DFT results

compound & system & functional & remark & result \\
\hline
MoB₂(101̄4) on top of AlGaN₂(010) [wurtzite (10-10)] & - & r2SCAN+rVV10 with HSE06 band edges & this method failed a lab check: a barrier's change between two metals on one substrate & electron barrier 1.47 eV; hole barrier 2.92 eV \\
substitutional Te on the As site at the Pt(001)/GaAs(001) interface & sheet concentration of 1.56×10¹⁴ atoms/cm² & r²SCAN & a lone dopant may differ; an idealized interface; this method failed its lab check on Si and Ge & electron barrier 0.60 eV; hole barrier 0.36 eV \\
Ti₃InN(111) on top of CaF₂(111) & - & r2SCAN+rVV10 with HSE06 band edges & this method failed a lab check: a barrier's change between two metals on one substrate & electron barrier 2.41 eV; hole barrier 7.08 eV \\
Pd(100) on top of Ba₂HfS₄(001) & - & r2SCAN+rVV10 with HSE06 band edges & this method failed a lab check: a barrier's change between two metals on one substrate & electron barrier -0.162 eV; hole barrier 1.78 eV \\
YCu₅(101̄0) on top of MgO(100) & - & r2SCAN+rVV10 with HSE06 band edges & this method failed a lab check: a barrier's change between two metals on one substrate & electron barrier 2.42 eV; hole barrier 4.28 eV \\
Pt3Sn on BAs(110) & - & r2SCAN with HSE06 band edges & this method failed its lab check & electron barrier 1.29 eV; hole barrier 0.47 eV \\
Td-MoTe₂/h-BN monolayer junction & - & r2SCAN+rVV10 with HSE06 band edges & - & electron barrier 3.505 eV; hole barrier 2.116 eV \\
AgMg(110) in contact with HfO₂(111) (baddeleyite structure) & - & r2SCAN+rVV10 with HSE06 band edges & - & electron barrier 1.29 eV \\
Fm-3m TiN(100) on Pm-3m Na3OCl(100) & - & r2SCAN+rVV10 with HSE06 band edges & this method failed a lab check: a barrier's change between two metals on one substrate & electron barrier -0.151 eV; hole barrier 3.81 eV \\
P42/mnm TaO2(110) on P-62m CaAgP(10-10) & - & r2SCAN+rVV10 with HSE06 band edges & this method failed a lab check: a barrier's change between two metals on one substrate & electron barrier 0.121 eV; hole barrier 0.0206 eV \\
CoSi₂(110) on top of ferroelectric orthorhombic ZrO₂(110) & - & r2SCAN+rVV10 with HSE06 band edges & this method failed a lab check: a barrier's change between two metals on one substrate & electron barrier 1.63 eV; hole barrier 3.88 eV \\
Rh(001) in contact with Li₃PO₄(110) (lithiophosphate structure) & - & r2SCAN+rVV10 with HSE06 band edges & - & electron barrier 4.81 eV \\
IrSi(010) on top of Na₂PtO₂(011) & - & r2SCAN+rVV10 with HSE06 band edges & this method failed a lab check: a barrier's change between two metals on one substrate & electron barrier 2.38 eV; hole barrier 0.808 eV \\
Ca₂N/ZrS₃ monolayer junction & - & r2SCAN+rVV10 with HSE06 band edges & the sheet didn't stay whole; this method failed a lab check: a barrier's change between two contacts, against spectra & electron barrier 0.418 eV; hole barrier 1.606 eV \\
Sb₂Te(0001) on top of hexagonal Si₃N₄(101̄0) & - & r2SCAN+rVV10 with HSE06 band edges & this method failed a lab check: a barrier's change between two metals on one substrate & electron barrier 3.65 eV; hole barrier 2.15 eV \\
Ni₃S₂(011̄2) on top of NbBO₄(100) & - & r2SCAN+rVV10 with HSE06 band edges & this method failed a lab check: a barrier's change between two metals on one substrate & electron barrier 0.638 eV; hole barrier 3.66 eV \\
ScNiSi–O-terminated diamond(110) interface & - & r2SCAN with HSE06 band edges & this method failed its lab check & electron barrier 4.16 eV; hole barrier 1.14 eV \\
Cr3Ga on β-Ga2O3(100) & - & r2SCAN with HSE06 band edges & this method failed its lab check & electron barrier 0.41 eV; hole barrier 3.78 eV \\
TaS₂/ZrNCl monolayer junction & - & r2SCAN+rVV10 with HSE06 band edges & this method failed a lab check: a barrier's change between two contacts, against spectra & electron barrier 1.49 eV; hole barrier 1.39 eV \\
Ta₂N(0001) on top of RuAs₂(010) & - & r2SCAN+rVV10 with HSE06 band edges & this method failed a lab check: a barrier's change between two metals on one substrate & electron barrier -0.0545 eV; hole barrier 1.05 eV \\
Al(111) in contact with SrO(001) (rock salt structure) & - & r2SCAN+rVV10 with HSE06 band edges & - & electron barrier 1.28 eV \\
TaIr–β-Ga₂O₃(010) interface & - & r2SCAN with HSE06 band edges & this method failed its lab check & electron barrier 0.35 eV; hole barrier 3.83 eV \\
PdCoO₂(011̄2) on top of Mg₃NF₃(100) & - & r2SCAN+rVV10 with HSE06 band edges & this method failed a lab check: a barrier's change between two metals on one substrate & electron barrier 3.02 eV; hole barrier 2.47 eV \\
Rh₂Ge–InP(001) interface & - & r2SCAN with HSE06 band edges & this method failed a lab check: a barrier's change between two contacts on one III–V crystal; this method failed a lab check: a barrier's change between two nitrides or other such compounds on Si or Ge & electron barrier 0.49 eV; hole barrier 0.84 eV \\